{"formula": "FeSn with Co on 1 of 12 Fe sites", "xc": "r2SCAN", "reaction volume change ΔV/V0 (elements → compound) [%]": -6.48, "formation enthalpy ΔHf [eV/atom]": 0.00715, "energy relative to the lowest-energy decomposition products [eV/atom]": 0.027}
{"formula": "CoSn3:Zn (10 Zn_Sn per 24 Sn sites)", "xc": "r2SCAN", "remark": "it fails the test of stability", "reaction volume change ΔV/V0 (elements → compound) [%]": -0.61, "formation enthalpy ΔHf [eV/atom]": 0.0050, "energy relative to the lowest-energy decomposition products [eV/atom]": 0.0354}
{"formula": "stoichiometric CoSn3", "xc": "r2SCAN", "reaction volume change ΔV/V0 (elements → compound) [%]": -11.6, "formation enthalpy ΔHf [kJ/mol]": -1.168, "energy relative to the lowest-energy decomposition products [kJ/mol]": 1.16, "Young modulus [GPa]": 124, "B0 [GPa]": 78, "shear modulus (μ) [GPa]": 50}
{"formula": "stoichiometric Au8Al3", "xc": "r2SCAN", "reaction volume change ΔV/V0 (elements → compound) [%]": -1.98, "formation enthalpy ΔHf [kJ/mol]": -288, "energy relative to the lowest-energy decomposition products [kJ/mol]": -2.1}
{"formula": "Cu10Sn3:Pb (1 Pb_Sn per 6 Sn sites)", "xc": "r2SCAN", "reaction volume change ΔV/V0 (elements → compound) [%]": -8.38, "formation enthalpy ΔHf [eV/atom]": 0.0366, "energy relative to the lowest-energy decomposition products [eV/atom]": 0.0565}
{"formula": "Cu9Al4:Ni (8 Ni_Cu per 36 Cu sites)", "xc": "r2SCAN", "reaction volume change ΔV/V0 (elements → compound) [%]": -4.76, "formation enthalpy ΔHf [eV/atom]": -0.298, "energy relative to the lowest-energy decomposition products [eV/atom]": 0.034}
{"formula": "AuGa2 with Zn on 3 of 14 Ga sites", "xc": "r2SCAN", "reaction volume change ΔV/V0 (elements → compound) [%]": 3.50, "formation enthalpy ΔHf [eV/atom]": -0.223, "energy relative to the lowest-energy decomposition products [eV/atom]": -0.0040}
{"formula": "Au3In2:Ni (1 Ni_Au per 12 Au sites)", "xc": "r2SCAN", "reaction volume change ΔV/V0 (elements → compound) [%]": -0.152, "formation enthalpy ΔHf [eV/atom]": -0.207, "energy relative to the lowest-energy decomposition products [eV/atom]": 0.0053}